DFT results

formula, space group, case, lab value, functional, remark, result
ZnTi3N, No. 63, -, -, r²SCAN, -, reflectance at a wavelength of 450 nm 48 %; reflectance at a wavelength of 550 nm 50 %; reflectance at a wavelength of 633 nm 55 %; reflectance at a wavelength of 650 nm 55 %
SrSbO2Cl, No. 63, -, -, r²SCAN, -, hole effective mass (harmonic mean over directions) 2.554 m_e
"P63/mmc BN(0001) on R-3m KErTe2(0001), fit 2", -, -, -, r²SCAN+rVV10 with HSE06 band edges, 4f levels left out, valence-band edge of BN above that of KErTe2 -5.11 eV; conduction-band edge of BN above that of KErTe2 -1.24 eV
Ga4Al3PAs6, R3m, -, -, GGA-PBEsol, -, electron effective mass m* 0.06 m_e
In3AlSb4, I-42m, holes, -, r²SCAN with spin–orbit coupling, "The undoped crystal's own electrons and holes change the coefficient by 10 μV/K or more up to 10¹⁸ per cm³ at 600 K and up to 10¹⁹ at 900 K, and the second set's often at heavier doping and lower temperature too. Those values, of which some even have their sign reversed, hang on the gap, and on giving electrons and holes the same relaxation time. r2SCAN usually makes a gap too narrow. HSE06 gives these bands a gap of 0.64 eV", peak relaxation-time-normalized power factor at 300 K 4.6 ×10¹⁰ W/(m K² s); peak relaxation-time-normalized power factor at 600 K 14 ×10¹⁰ W/(m K² s); peak relaxation-time-normalized power factor at 900 K 31 ×10¹⁰ W/(m K² s)
CoAgF4, No. 2, -, -, HSE, -, calculated direct gap Eg^dir 2.01 eV
Ru2ZrGe, Fm-3m, at 300 K, -, r²SCAN, -, median mean free path Λ of thermal energy carriers 24 nm; median phonon group velocity (heat-carrying modes) 2.8 km/s; thermal-conductivity-weighted median phonon lifetime 9.9 ps
NiRu4P3, P63mc, -, -, r²SCAN, "metallic, and in good metals electrons carry most of the heat", bulk/shear modulus ratio 2.58; longitudinal speed of sound 6.51 km/s; S-wave velocity VS 3.29 km/s; average sound velocity 3.69 km/s; Debye temperature θD 464 K; glass limit of κ_lat 1.3 W/m·K
C4H9NOS2, No. 2, -, -, r²SCAN+rVV10, -, mean atoms-in-molecules (AIM) charge on C 0.08 e; mean atoms-in-molecules (AIM) charge on H 0.13 e; mean atoms-in-molecules (AIM) charge on O -0.82 e; mean atoms-in-molecules (AIM) charge on N -0.59 e; mean atoms-in-molecules (AIM) charge on S -0.03 e
cubic Y2O3, Ia-3, C on O's site, -, r²SCAN with HSE06 band edges, further charges may be stable, (0/-) level relative to the valence band maximum 3.42 eV; (0/-) level's depth below the conduction band minimum 2.23 eV; (-/2-) level relative to the valence band maximum 4.20 eV; (-/2-) level's depth below the conduction band minimum 1.45 eV
In4AuSb2As3, Imm2, -, -, HSE, -, V/N 30 A^3/atom
La4Sb3As, Cmmm, -, -, r²SCAN+rVV10, -, reflectance at a wavelength of 450 nm 38 %; reflectance at a wavelength of 550 nm 35 %; reflectance at a wavelength of 633 nm 34 %; reflectance at a wavelength of 650 nm 34 %
GaCuCaGe2, No. 119, -, -, r²SCAN, -, mean atoms-in-molecules (AIM) basin volume for Ca 14.3 Å3; mean atoms-in-molecules (AIM) basin volume for Cu 16.1 Å3; mean atoms-in-molecules (AIM) basin volume for Ga 17.4 Å3; mean atoms-in-molecules (AIM) basin volume for Ge 22.8 Å3
P-3m1 Ge2Sb2Te5(0001) on P4mm BaTiO3(110), -, -, -, r²SCAN+rVV10 with HSE06 band edges, -, valence-band edge of Ge2Sb2Te5 above that of BaTiO3 2.38 eV; conduction-band edge of Ge2Sb2Te5 above that of BaTiO3 -0.57 eV
K3MnCl7, P4/mbm, -, -, HSE, -, calculated direct gap Eg^dir 2.11 eV
Na2PdS2, Cmc21, -, -, r²SCAN+rVV10, -, hole effective mass (harmonic mean over directions) 1.660 m_e
InS (indium monosulfide), No. 166, -, "InS (orthorhombic, Pnnm): electron mass 0.4 m_e", r²SCAN+rVV10, -, electron effective mass m* 0.18 m_e
Al5Sc3Y16O36, No. 1, -, -, r²SCAN, -, electron effective mass m* 0.61 m_e
Sr2P, R-3m, -, -, r²SCAN+rVV10, -, dNN(Sr–P) 3.01 angstrom
GaMg2SrGe, No. 107, -, -, r²SCAN, -, Ge 4p orbital occupancy per atom 4.0; Ge 4p-band center vs. EF (occupied states) -2.34 eV
CoSbP, P21/c, -, -, r²SCAN, -, calculated SOC-corrected minimum direct gap 0.60 eV
Ni2NdGe2, No. 139, -, -, r²SCAN, -, reflectance at a wavelength of 450 nm 40 %; reflectance at a wavelength of 550 nm 37 %; reflectance at a wavelength of 633 nm 37 %; reflectance at a wavelength of 650 nm 39 %
IrCo3La2P4, No. 115, -, -, r²SCAN, -, rigidity modulus 84.5 GPa; E 214 GPa; transverse contraction ratio 0.27; crystallographic density Dx 8.25 g/cm³; bulk modulus of elasticity 152 GPa; universal elastic anisotropy (AU) 0.34
AgInSn, R-3m, -, -, AM05, doubtful: it includes the strain energy of another functional's geometry, formation energy 0.1 eV/atom
InScY2N4, No. 123, "(001) biaxial strain, ε = -1.5%", -, optB86b-vdW, -, energy difference ΔE with respect to the unstrained lattice 7.549 meV per atom; average in-plane stress (σxx + σyy)/2 (tensile > 0) -6.049 GPa
Sn4GaMg, No. 14, -, -, r²SCAN, -, color coordinate L* 93; a* value 0.00; color parameter b* 0.00; C* 0.00
amorphous Fe71B29, -, -, -, r²SCAN, a learned potential made the glass, dens. 7.178 g/cm³; average coordination number 12.025; average bond length 2.415 angstrom; formation energy relative to the pure elements -0.023 eV/atom
Cu2TeSe3, No. 9, -, -, r²SCAN, -, E_hull 57 meV per atom; cohesive energy per atom 3.02 eV/atom; crystallographic density Dx 5.83 g/cm³; formation energy E_f calculated with spin–orbit coupling (SOC) -0.079 eV/atom
Ca4Al6O13 (tetracalcium trialuminate), No. 217, -, -, HSEsol, -, net magnetic moment μ 0.0 μB per atom
CaTiF6 (calcium hexafluorotitanate), No. 225, "(111) surface plane, outermost layer a half layer of Ca, subsurface 3 F, from the bulk band edges", -, HSE, -, conduction band minimum below the vacuum level 4.7 eV
PuYRb2O4, No. 10, -, -, r²SCAN, -, effective mass of electrons at an angle of 2° to the crystallographic a axis 0.66 m_e; electron mass parallel to the b-axis 1.0 m_e; electron m* at 2° relative to the a–b plane normal 1.1 m_e
RuGaO4, No. 14, -, -, r²SCAN, -, bulk/shear modulus ratio 2.30; longitudinal speed of sound 7.52 km/s; S-wave velocity VS 3.94 km/s; average sound velocity 4.41 km/s; Debye temperature θD 603 K; glass limit of κ_lat 1.8 W/m·K